{"compound": "8-MnP4", "space_group": "C2/c", "method": "r2SCAN", "Pugh ratio (K/G)": 1.13, "longitudinal sound velocity [km s⁻¹]": 8.70, "transverse sound velocity [km s⁻¹]": 5.54, "mean sound speed [km s⁻¹]": 6.09, "Debye temp. [K]": 745, "κph,min [W m⁻¹ K⁻¹]": 1.9}
{"compound": "Cd4AlPTe4", "space_group": "P21", "method": "r²SCAN+rVV10", "ΔEf [eV per atom]": -0.50}
{"compound": "yttrium indium silicide (YInSi)", "space_group": "Cmcm", "method": "r2SCAN", "reflectivity (450 nm) [%]": 51, "reflectivity (550 nm) [%]": 56, "reflectivity (633 nm) [%]": 58, "reflectivity (650 nm) [%]": 58}
{"compound": "Br6C18", "space_group": "Fdd2", "system": "at 3 GPa", "method": "DD-RSH-CAM", "calculated minimum vertical band gap [eV]": 2.090}
{"compound": "HfTaP", "space_group": "Pnma", "method": "r2SCAN", "remark": "metallic, and in good metals electrons carry most of the heat", "Pugh ratio (K/G)": 1.79, "longitudinal sound velocity [km s⁻¹]": 5.13, "transverse sound velocity [km s⁻¹]": 2.90, "mean sound speed [km s⁻¹]": 3.23, "Debye temp. [K]": 377, "κph,min [W m⁻¹ K⁻¹]": 0.93}
{"compound": "RaCa2MgSi2O8", "space_group": "P-3", "method": "r²SCAN + SOC", "valence-band spin-splitting energy [meV]": 0.00, "VB spin-splitting coefficient α [eV Å]": 0.00, "conduction-band spin splitting [meV]": 0.00, "SOC-induced spin-splitting parameter α (conduction band) [eV Å]": 0.00}
{"compound": "CaYZn2Ge2", "space_group": "P-3m1", "method": "HSEsol", "remark": "without LO-TO splitting", "ω_max(Γ) [cm⁻¹]": 258}
{"compound": "Sn0.857Nb0.143Se2", "space_group": "P-3m1", "system": "randomly substituted solid solution", "method": "r²SCAN+rVV10", "mixing energy per atom (ΔE_mix) [meV atom⁻¹]": 20.1, "interaction parameter Ω [eV per shared site]": 0.491, "net spin magnetization [Bohr magnetons per atom]": 0.02, "mass density [g/cm3]": 5.78, "volume expansion relative to Vegard's rule [%]": 1.7}